Computed values

compound, space group, functional, result
Li3SbSSe3, No. 160, GGA-PBEsol, unit cell volume (hexagonal axes) 728.8 Å³; number of formula units Z 3
Li2PbSiO4, P3121, GGA-PBEsol, conventional cell volume 278.0 Å³; number of atoms in the cell 24; volume per atom 11.58 Å³
AuSrO2, No. 12, MACE-MPA-0+D3(BJ) (machine-learned potential), unit-cell volume 252.6 Å³; number of atoms in the cell 16
InBN2, No. 156, r2SCAN meta-GGA, unit-cell volume 168.2 Å³; number of formula units Z 4; volume per atom 10.51 Å³
Au5Y2P2, No. 123, HSE06 hybrid DFT, volume of the unit cell (Z = 1) 172.8 Å³
Li18ZnNi3Mn4C8O24F18, No. 2, r2SCAN meta-GGA, unit-cell volume (Z = 1) 675.6 Å³
Ga3Sc2In2N7, I4/mmm, r2SCAN meta-GGA, cell volume (Z = 2) 310.5 Å³; volume per atom 11.09 Å³
Mn2TeSe, No. 166, PET-OMat-S (machine-learned potential), cell volume (hexagonal axes) 259.5 Å³; number of formula units Z 3
SnLa2BaO6, No. 146, PBEsol+D3(BJ), "volume of the unit cell (hexagonal axes, Z = 3) 493.2 Å³; volume per atom 16.44 Å³"
AlIn2N3, No. 186, r2SCAN meta-GGA, unit cell volume 165.9 Å³; number of formula units Z 2; volume per atom 13.82 Å³
Pt7CoGe2, No. 8, HSE06 hybrid DFT, cell volume V 319.0 Å³; number of formula units Z 2; volume per atom 15.95 Å³
RbKO, P4/nmm, SevenNet-l3i5+D3(BJ) (machine-learned potential), unit cell volume (6 atoms) 145.6 Å³